Simulation summary

Formula	Symmetry	Theory	Wire-grid extinction ratio at 248 nm [dB]	Wire-grid transmittance at 248 nm [%]
Tl2Ti2O7	P21/c	Meep, on r2SCAN with the gap of HSE06	42.5	38
PbLaBi3Nb2O11Te	P21/m	Meep, on r2SCAN	37.9	44